Computed values

With r2SCAN+U, we obtain for weberite GaNiNa2F7 a hole effective mass along the a axis of 1.8 m₀ and a c-axis hole effective mass of 46 m₀.

Calculations on NiPbSi2O6 [C2/c] with r2SCAN+U yield a hole effective mass at 23° from the normal to the ab plane of 0.78 m₀, a m*h (2° off [10−1]) of 2.8 m₀ and a hole mass along the b-axis of 30 m₀.

With r2SCAN+rVV10, we obtain for CdHgSeS [R3m] an ab-plane hole mass of 0.45 m₀ and a c-axis hole effective mass of 2.2 m₀.

Calculations on KMnCrCl5 [C2/c] with r2SCAN+U+rVV10 yield a hole effective mass at 5° from the a axis of 8.0 m₀, a hole effective mass at 5° from the normal to the ab plane of 24 m₀ and a hole mass along the b-axis of 32 m₀.

With r²SCAN, we obtain for VInO4 [Cmcm] a hole effective mass along the a axis of 1.4 m₀, a hole mass along the b-axis of 2.2 m₀ and a c-axis hole effective mass of 2.3 m₀.

With r²SCAN, we obtain for NaYMgWO6 [P21] a hole mass along the b-axis of 4.4 m₀, an effective hole mass along a direction tilted 4° from the normal to the b–c plane of 12 m₀ and a hole effective mass at 4° from the c axis of 32 m₀.

With r2SCAN+rVV10, we obtain for C5H6AgClN4O6 [P-1] a hole effective mass at 3° from the a axis of 8.0 m₀.

Calculations on Sr2TmTaO6 [P21/c] with r²SCAN yield a hole effective mass at 8° from the a axis of 4.6 m₀, a hole effective mass at 8° from the normal to the ab plane of 5.5 m₀ and a hole mass along the b-axis of 6.7 m₀.

Calculations on VNa3Br6 [C2] with r2SCAN+U+rVV10 yield a hole mass along the b-axis of 3.3 m₀, a hole effective mass at 16° from the a axis of 3.7 m₀ and a hole effective mass at 16° from the normal to the ab plane of 8.9 m₀.

Calculations on ZnTa2P6O21 [P21/c] with r²SCAN yield a hole mass along the b-axis of 9.4 m₀ and a hole effective mass at 11° from the a axis of 21 m₀.

Calculations on RbCmPo2 [R-3m] with r2SCAN+rVV10 yield an ab-plane hole mass of 0.39 m₀ and a c-axis hole effective mass of 2.4 m₀.

Calculations on Al2MgS4 [I-4] with r²SCAN yield an ab-plane hole mass of 4.0 m₀ and a c-axis hole effective mass of 5.3 m₀.

Calculations on GeSCl [Cm] with r2SCAN+rVV10 yield a hole mass along the b-axis of 1.1 m₀, a hole effective mass at 14° from the a axis of 1.1 m₀ and a hole effective mass at 14° from the normal to the ab plane of 3.3 m₀.

With r2SCAN+rVV10, we obtain for C12H8Br2N4Ni [P-1] a hole effective mass along the a axis of 0.39 m₀.

With r2SCAN+rVV10, we obtain for ZnK2Br3Cl [P21/m] a hole mass along the b-axis of 0.40 m₀, a hole effective mass along the a axis of 9.7 m₀ and an out-of-plane hole effective mass (⊥ ab) of 38 m₀.

With r²SCAN, we obtain for UK2GeO6 [P42/m] an ab-plane hole mass of 3.5 m₀ and a c-axis hole effective mass of 11 m₀.